First-principles data

| Compound | Symmetry | Method | Result |
|---|---|---|---|
| Mg3Au2Ge | P4/mmm | r2SCAN | energy above hull (E<sub>hull</sub>) 78 meV atom⁻¹; cohesive energy E<sub>c</sub> 3.06 eV per atom; density of states at the Fermi level 0.29 per eV per atom; bare electronic specific heat coefficient γ 4.02 mJ/(mol K²); volumetric mass density 8.31 g/cm^3; ΔE<sub>f</sub> with SOC -0.423 eV per atom |
| Au<sub>2</sub>Ba<sub>5</sub>O<sub>8</sub> | I4/mmm | r2SCAN | phonon entropy S<sub>ph</sub>(50 K) 58 J/(mol K); phonon entropy S<sub>ph</sub>(100 K) 158 J/(mol K); phonon entropy S<sub>ph</sub>(200 K) 321 J/(mol K); phonon entropy S<sub>ph</sub>(298 K) 442 J/(mol K); phonon entropy S<sub>ph</sub>(600 K) 684 J/(mol K); phonon entropy S<sub>ph</sub>(1000 K) 872 J/(mol K) |